Computed values

Task: estimate the DFT (r2SCAN) result for orthorhombic Ba₂CaIr₄Ge₄ (barium calcium iridium germanide) in No. 63.
Answer: states at Fermi level with spin-orbit coupling 0.50 per eV per atom

Q: What does DFT (r2SCAN) give for Ca3PtCu in Pmmn?
A: The states at Fermi level with spin-orbit coupling is 0.50 per eV per atom and the cohesive energy with spin-orbit coupling is 3.52 eV/atom.

Q: What does DFT (r2SCAN) give for cubic intermetallic LiMgPtAl in No. 216?
A: The states at Fermi level with spin-orbit coupling is 0.31 per eV per atom and the cohesive energy with spin-orbit coupling is 3.77 eV/atom.

Q: What does DFT (r2SCAN) give for rhombohedral intermetallic SrScPt₂ in No. 166?
A: The states at Fermi level with spin-orbit coupling is 0.53 per eV per atom.

Q: What does DFT (r2SCAN) give for SrPd4Pt2 in I4/mmm?
A: The states at Fermi level with spin-orbit coupling is 0.91 per eV per atom.

Q: What does DFT (r2SCAN) give for Hf2GeSi in P21/m?
A: The states at Fermi level with spin-orbit coupling is 0.20 per eV per atom.

Task: estimate the DFT (r2SCAN) result for tetragonal intermetallic Ni₅Pt₄ in No. 139.
Answer: states at Fermi level with spin-orbit coupling 1.29 per eV per atom and cohesive energy with spin-orbit coupling 4.91 eV/atom

Task: estimate the DFT (r2SCAN) result for rhombohedral intermetallic YHf₃Rh₄ in No. 166.
Answer: states at Fermi level with spin-orbit coupling 0.45 per eV per atom and cohesive energy with spin-orbit coupling 6.30 eV/atom

Task: estimate the r2SCAN+rVV10 result for orthorhombic BiSc₄Te₃ (bismuth scandium telluride) in No. 65.
Answer: states at Fermi level with spin-orbit coupling 0.64 per eV per atom

Q: What does DFT (r2SCAN) give for cubic intermetallic TaFe₅ in No. 216?
A: The states at Fermi level with spin-orbit coupling is 0.60 per eV per atom and the cohesive energy with spin-orbit coupling is 5.13 eV/atom.

Q: What does DFT (r2SCAN) give for hexagonal CaCu₆Sb₄ (calcium copper antimonide) in No. 174?
A: The states at Fermi level with spin-orbit coupling is 0.37 per eV per atom.

Task: estimate the DFT (r2SCAN) result for tetragonal HgTh₂N₂ (mercury thorium nitride) in No. 139.
Answer: states at Fermi level with spin-orbit coupling 0.30 per eV per atom

Q: What does DFT (r2SCAN) give for monoclinic intermetallic WNi in No. 11?
A: The states at Fermi level with spin-orbit coupling is 0.83 per eV per atom and the cohesive energy with spin-orbit coupling is 6.01 eV/atom.

Task: estimate the DFT (r2SCAN) result for orthorhombic intermetallic Hf₄Mn₃Ir in No. 47.
Answer: states at Fermi level with spin-orbit coupling 1.07 per eV per atom and cohesive energy with spin-orbit coupling 5.32 eV/atom

Q: What does DFT (r2SCAN) give for La2Pd4SbAs3 in P-4m2?
A: The states at Fermi level with spin-orbit coupling is 0.45 per eV per atom.

Task: estimate the DFT (r2SCAN) result for Hf2CoPt9 in P4/mmm.
Answer: states at Fermi level with spin-orbit coupling 0.55 per eV per atom and cohesive energy with spin-orbit coupling 6.03 eV/atom

Task: estimate the r2SCAN+rVV10 result for tetragonal BaCu₂Sb₃ (barium copper antimonide) in No. 139.
Answer: states at Fermi level with spin-orbit coupling 0.25 per eV per atom

Q: What does DFT (r2SCAN) give for trigonal MnAm₆Ge₂S₁₄ in No. 143?
A: The states at Fermi level with spin-orbit coupling is 0.84 per eV per atom.

Task: estimate the DFT (r2SCAN) result for tetragonal intermetallic Mg₃Pt₂Au in No. 123.
Answer: states at Fermi level with spin-orbit coupling 0.24 per eV per atom

Q: What does DFT (r2SCAN) give for orthorhombic intermetallic Ti₆WZn₅ in No. 65?
A: The states at Fermi level with spin-orbit coupling is 0.73 per eV per atom and the cohesive energy with spin-orbit coupling is 3.78 eV/atom.

Task: estimate the DFT (r2SCAN) result for cubic intermetallic TiPtCuGa in No. 216.
Answer: states at Fermi level with spin-orbit coupling 0.29 per eV per atom

Task: estimate the DFT (r2SCAN) result for orthorhombic intermetallic AuInSn in No. 62.
Answer: states at Fermi level with spin-orbit coupling 0.32 per eV per atom

Task: estimate the DFT (r2SCAN) result for monoclinic intermetallic La₄IrPtAu₂ in No. 10.
Answer: states at Fermi level with spin-orbit coupling 0.55 per eV per atom

Q: What does r2SCAN+rVV10 give for Ta2IrTe6 in C2/m?
A: The states at Fermi level with spin-orbit coupling is 0.45 per eV per atom.